First-principles data

cubic MgS (No. 216) was studied in r²SCAN, where its highest polar LO phonon frequency equals 433 1/cm. Experimentally, MgS (NaCl type, Fm-3m) has a zone-centre LO phonon of 430 cm⁻¹.
Within r²SCAN and r²SCAN+rVV10, monoclinic Ca5SrTe6 (No. 12) is found to have a highest polar LO phonon frequency of 224 1/cm.
monoclinic C4H10Hg2O6P2 (No. 14) was studied in r²SCAN and r²SCAN+rVV10, where its highest polar LO phonon frequency equals 3072 1/cm.
Within r²SCAN, 1:2 ordered perovskite Ba3MgNb2O9 is found to have a highest polar LO phonon frequency of 790 1/cm.
Within r²SCAN and PBEsol+U, InMo4S8 (F-43m) is found to have a highest polar LO phonon frequency of 457 1/cm.
cubic RuSSe (No. 198) was studied in r²SCAN, where its highest polar LO phonon frequency equals 382 1/cm.
Within r²SCAN+U and HSE06, monoclinic Mo2NaO12P3 (No. 5) is found to have a highest polar LO phonon frequency of 1250 1/cm.
Within r²SCAN, cubic AlF3 (No. 221) is found to have a highest polar LO phonon frequency of 814 1/cm.
BiSb3Te6 (R-3m) was studied in r²SCAN and r²SCAN+rVV10, where its highest polar LO phonon frequency equals 160 1/cm.
rhombohedral HoS2Tl (No. 166) was studied in r²SCAN and r²SCAN+rVV10, where its highest polar LO phonon frequency equals 293 1/cm.
Within r²SCAN, natrotantite (Na2O11Ta4) is found to have a highest polar LO phonon frequency of 897 1/cm.
hexagonal CoKO9P3 (No. 188) was studied in r²SCAN+U and HSE06, where its highest polar LO phonon frequency equals 1343 1/cm.
Within r²SCAN and r²SCAN+rVV10, triclinic As2O11Te3 (No. 2) is found to have a highest polar LO phonon frequency of 893 1/cm.
Within r²SCAN and r²SCAN+rVV10, cubic Na8Sb4Sn (No. 227) is found to have a highest polar LO phonon frequency of 204 1/cm.
orthorhombic F8Mg2SnZn (No. 65) was studied in r²SCAN, where its highest polar LO phonon frequency equals 574 1/cm.
GeF3 (R-3) was studied in r²SCAN, where its highest polar LO phonon frequency equals 654 1/cm.
monoclinic CrPS4 (No. 12) was studied in r²SCAN+rVV10 and PBEsol+U, where its highest polar LO phonon frequency equals 618 1/cm.
Within r²SCAN and r²SCAN+rVV10, monoclinic F2O2Se2 (No. 5) is found to have a highest polar LO phonon frequency of 883 1/cm.
Within r²SCAN+U and HSE06, MnS3O9 (Cc) is found to have a highest polar LO phonon frequency of 1369 1/cm.